[LDA] CoNi4Pd3 [Cmmm]: unit cell volume (16 atoms) = 187.6 Å³, volume per atom = 11.73 Å³
[PBEsol] RuPdNi2Si4 [Pm]: unit cell volume (Z = 1) = 102.4 Å³, volume per atom = 12.81 Å³
[HSE06] BZO [I4/mcm, No. 140]: unit cell volume (20 atoms) = 294.6 Å³
[MACE-MPA-0 (machine-learned potential)] Sr2AgTlO4 [P4/mmm, No. 123]: unit cell volume (Z = 1) = 157.7 Å³
[PBEsol] In2AlSb3 [P3m1, No. 156]: unit cell volume (Z = 1) = 196.6 Å³, volume per atom = 32.77 Å³
[PBEsol] BaZn2O3 [Immm, No. 71]: unit cell volume (12 atoms) = 156.9 Å³, volume per atom = 13.07 Å³
[r²SCAN] Sc2Mg2InGa [P-6m2, No. 187]: unit cell volume = 125.6 Å³, number of formula units Z = 1
[r²SCAN] KBaHgAs [F-43m]: unit cell volume = 514.4 Å³, number of atoms in the cell = 16
[r²SCAN] Rb3AlO3 [C2/m, No. 12]: unit cell volume (Z = 4) = 545.2 Å³, volume per atom = 19.47 Å³
[r²SCAN] YNi2Sn2 [P4/nmm, No. 129]: unit cell volume = 190.8 Å³, number of formula units Z = 2
[PET-MAD-S 1.6+D3(BJ) (machine-learned potential)] Rb2Cs2HgP2 [R-3m, No. 166]: unit cell volume (hexagonal axes) = 866.1 Å³, number of formula units Z = 3
[PBEsol+D3] MgHgZnCdTe4 [Cm, No. 8]: unit cell volume = 515.4 Å³, number of formula units Z = 2
[r²SCAN] NaZn2Ge2 [I4/mmm, No. 139]: unit cell volume (Z = 2) = 188.2 Å³
[r2SCAN+D3(BJ)] Zr2VS4Se2 [P3m1, No. 156]: unit cell volume = 202.4 Å³, number of formula units Z = 1
[r2SCAN+U] La2FeGaO6 [P21/c]: unit cell volume (Z = 2) = 240.6 Å³
[SevenNet-l3i5 (machine-learned potential)] NiCu5 [C2/m, No. 12]: unit cell volume = 139.3 Å³, number of formula units Z = 2, volume per atom = 11.61 Å³
[BEEF-vdW] IrCu [R-3m, No. 166]: unit cell volume (hexagonal axes) = 81.97 Å³, number of formula units Z = 3
[r²SCAN] Ba3Ge2N2 [P2_1/m, No. 11]: unit cell volume = 364.6 Å³, number of atoms in the cell = 14
[PBEsol] Cs6AuCuO2 [P-6m2, No. 187]: unit cell volume = 360.8 Å³, number of atoms in the cell = 10
[r2SCAN+rVV10] C16H12FNO3 [P-1]: unit cell volume (66 atoms) = 623.0 Å³, volume per atom = 9.440 Å³
[r²SCAN] Hf2ZrB6 [P6/mmm]: unit cell volume = 90.09 Å³, number of formula units Z = 1, volume per atom = 10.01 Å³
[HSE06] Ba4Au3 [C2/m]: unit cell volume (Z = 2) = 608.4 Å³
[r2SCAN+rVV10] LiAuI4 [P2_1/c, No. 14]: unit cell volume (12 atoms) = 398.5 Å³
[LDA] Zn6S2Te3Se [P1, No. 1]: unit cell volume = 283.6 Å³, number of atoms in the cell = 12